Computed values

monoclinic Cu2NiSiO4 [P2/m] by DFT-HSE06 => unit cell volume (Z = 1) 80.57 Å³
hexagonal Ta4Mo3 [P6/mmm] by r2SCAN+SOC => unit cell volume 121.9 Å³, number of atoms in the cell 7
Pu4SeS3 [Pm-3m] by DFT-PBEsol => unit cell volume 173.6 Å³, number of atoms in the cell 8
Sc5Pd2Al3 [Cmcm] by DFT-r2SCAN => unit cell volume 818.0 Å³, number of atoms in the cell 40
tetragonal BiOI by HSE06+D3 => unit cell volume (Z = 2) 139.3 Å³
monoclinic RhPtP4 [P2_1/c] by DFT-r2SCAN => unit cell volume 185.4 Å³, number of formula units Z 2
monoclinic AuSi4P2 [C2/m] by DFT-HSE06 => unit cell volume 247.4 Å³, number of formula units Z 2, volume per atom 17.67 Å³
rhombohedral ScAlN2 [R3m] by PET-MAD-S 1.6 (machine-learned potential) => unit cell volume (hexagonal axes) 148.9 Å³, number of formula units Z 3
tetragonal YZrCu [P4/nmm] by DFT-PBEsol => unit cell volume 130.4 Å³, number of atoms in the cell 6
antifluorite K2PtCl6 by MACE-MPA-0 (machine-learned potential) => unit cell volume (36 atoms) 1023 Å³, volume per atom 28.42 Å³
orthorhombic SnSiO4 [Cmmm] by PET-MAD-S 1.6 (machine-learned potential) => unit cell volume 118.5 Å³, number of formula units Z 2, volume per atom 9.875 Å³
orthorhombic HfRu2Ga [Immm] by DFT-HSE06 => unit cell volume 121.0 Å³, number of atoms in the cell 8, volume per atom 15.12 Å³